Calculated properties

r2SCAN meta-GGA predicts that UNi₂Al₃ [P6/mmm] has a C_abs/V of a small sphere in water (400–700 nm) of 16 μm²/μm³ and a C_abs/V of a small sphere in water (700–1350 nm) of 5.3 μm²/μm³.